{"formula": "ferroelectric orthorhombic HfO2", "case": "complex of magnesium incorporated on the hafnium sublattice and strontium incorporated on the hafnium sublattice", "xc": "PBE0", "remark": "the host may rearrange around Mg_Hf–Sr_Hf(-2)", "binding energy Eb for (Mg_{Hf}-Sr_{Hf})′′ formed from Mg_{Hf}′′ + Sr_{Hf}× (positive if bound) [eV]": 1.24}
{"formula": "wurtzite AlN", "case": "complex of sulfur incorporated on the nitrogen sublattice and silicon incorporated on the aluminum sublattice", "xc": "r2SCAN", "binding energy Eb for (S_{N}-Si_{Al})•• formed from S_{N}• + Si_{Al}• (positive if bound) [eV]": -0.66, "binding energy Eb for (S_{N}-Si_{Al})• formed from S_{N}× + Si_{Al}• (positive if bound) [eV]": 0.46}
{"formula": "romarchite (SnO)", "case": "complex of an oxygen vacancy defect and an oxygen vacancy defect", "xc": "r2SCAN", "binding energy Eb for (Vac_{O}-Vac_{O})•• formed from Vac_{O}× + Vac_{O}•• (positive if bound) [eV]": 0.54, "binding energy Eb for (Vac_{O}-Vac_{O})× formed from Vac_{O}× + Vac_{O}× (positive if bound) [eV]": 0.56}
{"formula": "alpha-quartz SiO2", "sg": "P3221", "case": "complex of arsenic incorporated on the silicon sublattice and phosphorus incorporated on the silicon sublattice", "xc": "PBE0", "binding energy Eb for (As_{Si}-P_{Si})•• formed from As_{Si}• + P_{Si}• (positive if bound) [eV]": -1.21}
{"formula": "hexagonal GaN", "case": "complex of boron incorporated on the gallium sublattice and hydrogen at an interstitial site", "xc": "r2SCAN", "binding energy Eb for (B_{Ga}-H_{i})• formed from B_{Ga}× + H_{i}• (positive if bound) [eV]": 1.46}
{"formula": "4H-SiC", "sg": "P63mc", "case": "Sc on Si's site next to Sc on Si's site", "xc": "r2SCAN", "binding energy Eb for (Sc_{Si}-Sc_{Si})× formed from Sc_{Si}× + Sc_{Si}× (positive if bound) [eV]": -0.03, "binding energy Eb for (Sc_{Si}-Sc_{Si})′ formed from Sc_{Si}′ + Sc_{Si}× (positive if bound) [eV]": -0.08, "binding energy Eb for (Sc_{Si}-Sc_{Si})′′ formed from Sc_{Si}′ + Sc_{Si}′ (positive if bound) [eV]": -0.49}
{"formula": "β-Si3N4", "sg": "P63/m", "case": "Ge on Si's site next to Si on N's site", "xc": "HSE06", "remark": "Ge_Si–Si_N can rearrange into a lower defect", "binding energy Eb for (Ge_{Si}-Si_{N})••• formed from Ge_{Si}× + Si_{N}•• + h⁺ (positive if bound) [eV]": 3.03, "binding energy Eb for (Ge_{Si}-Si_{N})•• formed from Ge_{Si}× + Si_{N}•• (positive if bound) [eV]": 1.93, "binding energy Eb for (Ge_{Si}-Si_{N})′ formed from Ge_{Si}× + Si_{N}′ (positive if bound) [eV]": 2.42}
{"formula": "cubic BAs", "sg": "F-43m", "case": "complex of beryllium incorporated on the boron sublattice and silicon incorporated on the boron sublattice", "xc": "HSE06", "binding energy Eb for (Be_{B}-Si_{B})× formed from Be_{B}′ + Si_{B}• (positive if bound) [eV]": 0.49}
{"formula": "zinc-blende GaAs", "sg": "F-43m", "case": "Sn on Ga's site next to interstitial H", "xc": "r2SCAN", "binding energy Eb for (Sn_{Ga}-H_{i})•• formed from Sn_{Ga}• + H_{i}• (positive if bound) [eV]": -0.35, "binding energy Eb for (Sn_{Ga}-H_{i})× formed from Sn_{Ga}• + H_{i}′ (positive if bound) [eV]": 0.58}
{"formula": "m-ZrO2", "case": "complex of magnesium incorporated on the zirconium sublattice and strontium incorporated on the zirconium sublattice", "xc": "HSE06", "binding energy Eb for (Mg_{Zr}-Sr_{Zr})′′′′ formed from Mg_{Zr}′′ + Sr_{Zr}′′ (positive if bound) [eV]": -0.52}
{"formula": "sinoite (Si2N2O)", "case": "complex of an oxygen antisite on the nitrogen site and a silicon vacancy defect", "xc": "PBE0", "remark": "O_N–v_Si can rearrange into a lower defect; v_Si can rearrange into a lower defect", "binding energy Eb for (O_{N}-Vac_{Si})• formed from O_{N}• + Vac_{Si}× (positive if bound) [eV]": 1.75, "binding energy Eb for (O_{N}-Vac_{Si})× formed from O_{N}• + Vac_{Si}′ (positive if bound) [eV]": 3.28}
{"formula": "CaF2", "sg": "Fm-3m", "case": "complex of a calcium vacancy defect and hydrogen at an interstitial site", "xc": "HSE06", "remark": "v_Ca–H_i(-3) may not be converged", "binding energy Eb for Fermi energy at the conduction band edge (positive if bound) [eV]": -0.77}